With VASP (PBEsol), we obtain for Al Σ5(310) with C and Sc a GB energy of -0.131 J m-2, a work of separation (WoS) of 2.08 J m-2 and a grain boundary excess volume per unit area of 1.21 Å.

With our DFT code (PBE) with saddles, we obtain for 2 nm thick TiN with Σ5(210) grain boundaries decorated with both Mg and O a GB energy of 1.46 J m-2.

Calculations on Al Σ5(210) with Cu and Sc with our DFT code (PBE) yield a GB energy of 0.022 J m-2, an E_seg of -0.565 eV per solute and a grain boundary excess volume per unit area of 1.19 Å.